DFT results

We ran LDA on Pb3Bi2Se6 (space group R-3m, no. 166) and found that its unit cell volume (hexagonal axes) is 907.1 Å³, its number of formula units Z is 3 and its volume per atom is 27.49 Å³.
We ran PBE+D3(BJ) on AuBi (space group P4/mmm, no. 123) and found that its conventional cell volume (Z = 1) is 46.30 Å³.